DFT results

With HSE06, we obtain for Rb2LiYCl6 (I4/m, #87) a theoretical band gap of 6.46 eV.
Calculations on zinc-blende InP (F-43m) (-0.75% biaxial strain in the (001) plane) with GW (G₀W₀@LDA) yield a theoretical band gap of 1.25 eV. Measurements on unstrained InP (cubic (-43m), F-43m) find a band gap of 1.35 eV.
With r2SCAN, we obtain for wurtzite carborundum (B4-type starting model) a theoretical band gap of 2.69 eV. In experiments on it, the band gap is 3.2 eV (2H).
With optB86b-vdW, we obtain for LiCu2 (R-3m, #166) a theoretical band gap of 0.00 eV.
With PBEsol, we obtain for rock salt NaCl (Fm-3m, #225) a theoretical band gap of 4.99 eV. Experimentally, NaCl (Fm-3m) has a band gap of 8.81 eV.
With HSE06, we obtain for KSnClF2 (P2_1/m, #11) a theoretical band gap of 3.46 eV.
Calculations on LiBGeO4 (I-4, #82) with GW (G₀W₀@PBE) yield a theoretical band gap of 7.52 eV.
Calculations on dihydrogen sulfide (Pbcm, #57) with r²SCAN+D4 yield a theoretical band gap of 4.91 eV.